When Ba4CaO5 (R-3m) is calculated with r²SCAN+rVV10, the density ρ is 5.72 g/cc, the energy relative to competing phases is 63 meV atom⁻¹ and the E_coh per atom is 5.39 eV/atom.

When LiNi2Sn (Fm-3m) is calculated with r2SCAN meta-GGA, the density ρ is 7.69 g/cc, the energy relative to competing phases is 20 meV atom⁻¹, the E_coh per atom is 3.76 eV/atom and the DOS(EF) is 0.57 per eV per atom.

We ran r2SCAN meta-GGA on CaTiN2 (#129) and found that its density ρ is 3.58 g/cc, its energy relative to competing phases is -92 meV atom⁻¹ and its E_coh per atom is 5.73 eV/atom.

We ran r2SCAN meta-GGA on MnWN2 (#194) and found that its density ρ is 10.98 g/cc and its E_coh per atom is 5.82 eV/atom.

When Ac3GaBr3 (Pm-3m) is calculated with r²SCAN+rVV10, the density ρ is 6.45 g/cc, the energy relative to competing phases is 26 meV atom⁻¹, the E_coh per atom is 4.25 eV/atom and the DOS(EF) is 0.21 per eV per atom.

We ran r2SCAN meta-GGA on ZrO2 (#87) and found that its density ρ is 4.20 g/cc, its energy relative to competing phases is 153 meV atom⁻¹ and its E_coh per atom is 7.38 eV/atom. In the lab, ZrO2 (P21/c) shows a cohesive energy of 7.59 eV per atom (atomization enthalpy at 298 K, from measured heats, thermochemical cycle). In the lab, ZrO2 (phase not stated) shows a density of 5850 kg/m³.

We ran r²SCAN+rVV10 on Li3Ag9Au4Te8 (#146) and found that its density ρ is 8.41 g/cc, its energy relative to competing phases is 14 meV atom⁻¹ and its E_coh per atom is 3.13 eV/atom.

When Ho3TaO7 (C2221) is calculated with r2SCAN meta-GGA, the density ρ is 9.10 g/cc and the energy relative to competing phases is -6 meV atom⁻¹.